compound & space group & theory & result \\
\hline
KOsONCl5 & P21/m & r²SCAN+rVV10 & magnitude of e²qQ/h at the O site 5.13 MHz; O NQR frequency ν_NQR (highest line) 1.54 MHz; zz component of the N electric-field-gradient tensor in its principal axis system -2.72 ×10²¹ V/m²; EFG asymmetry parameter η at the N site 0.06; magnitude of e²qQ/h at the N site 1.35 MHz; N NQR frequency ν_NQR (highest line) 1.03 MHz \\
Sr2CoPtO6 & P21/c & r²SCAN+U & magnitude of e²qQ/h at the Co site 147 MHz; Co NQR frequency ν_NQR (highest line) 31.4 MHz \\
Rb2TaOCl5 & I4mm & r²SCAN+rVV10 & magnitude of e²qQ/h at the Ta site 2705 MHz; Ta NQR frequency ν_NQR (highest line) 580 MHz; zz component of the O electric-field-gradient tensor in its principal axis system -6.09 ×10²¹ V/m²; EFG asymmetry parameter η at the O site 0.00; magnitude of e²qQ/h at the O site 3.77 MHz; O NQR frequency ν_NQR (highest line) 1.13 MHz \\
ordered Mg0.5Zn0.5 & Cmmm & r2SCAN & magnitude of e²qQ/h at the Zn site 6.50 MHz; Zn NQR frequency ν_NQR (highest line) 1.92 MHz \\
C18H12F4MnN2O6 & P-1 & r²SCAN+rVV10 & magnitude of e²qQ/h at the Mn site 11.7 MHz; Mn NQR frequency ν_NQR (highest line) 3.20 MHz \\
CuTh2(PO4)3 & C2/c & r2SCAN & magnitude of e²qQ/h at the Th site 2277 MHz; Th NQR frequency ν_NQR (highest line) 674 MHz \\
CaGa2Al4 & P42/mnm & r2SCAN & magnitude of e²qQ/h at the Ga site 4.71 MHz; Ga NQR frequency ν_NQR (highest line) 2.40 MHz; zz component of the Al electric-field-gradient tensor in its principal axis system 0.55 ×10²¹ V/m²; EFG asymmetry parameter η at the Al site 0.67; magnitude of e²qQ/h at the Al site 1.94 MHz; Al NQR frequency ν_NQR (highest line) 0.542 MHz \\
CoGeTeO6 & P-31c & r²SCAN+U & magnitude of e²qQ/h at the Ge site 11.0 MHz; Ge NQR frequency ν_NQR (highest line) 1.83 MHz; zz component of the Te electric-field-gradient tensor in its principal axis system 4.50 ×10²¹ V/m²; EFG asymmetry parameter η at the Te site 0.00; zz component of the O electric-field-gradient tensor in its principal axis system -11.9 ×10²¹ V/m²; EFG asymmetry parameter η at the O site 0.63 \\